1. Mg4CdS5 in I-4: HSEsol net moment per formula unit 0.00 μB
2. ThSb2N in I4/mmm: r2SCAN+rVV10 total magnetic moment 0.00 μB/formula unit
3. zincblende BP in F-43m: r2SCAN net moment per formula unit 0.00 μB
4. Ge2NiF6 in P-3: MS1 (remark: another spin order may be lower) total spin moment 2.00 μB/formula unit
5. CsTiF5 in Fmm2: PBE net moment per formula unit 0.00 μB
6. Ta2Cr2C3 in C2/m: PBEsol magnetic moment 0.00 μB per formula unit
7. VSSe in Cm: SOGGA (remark: another spin order may be lower) magnetic moment 0.76 μB per formula unit
8. Er(OH)Se in C2/m: r2SCAN+rVV10 (remark: 4f moments left out) total magnetization 0.00 μB per formula unit
9. Sr3Mn2RhO9 in P-3m1: r2SCAN+U total magnetization 7.92 μB per formula unit
10. Fe5PO8 in C2: PBE+U total spin moment per formula unit 0.00 μB
11. LaCI in C2/m: HSE06+D3 total spin moment 0.00 μB/formula unit
12. Cd2SnGeP4 in I-4: r2SCAN total magnetic moment 0.00 μB/formula unit
13. YTiAsO in P4/nmm: r2SCAN total spin moment per formula unit 0.00 μB
14. Co3(AsO4)2 in Amm2: r2SCAN+U net moment per formula unit 0.00 μB
15. LaCoNiAs2 in F222: PBEsol (remark: another spin order may be lower) total magnetic moment per formula unit 0.66 μB
16. KGdIrH6 in F-43m: r2SCAN (remark: the magnetic order is undecided) total magnetic moment 0.00 μB per formula unit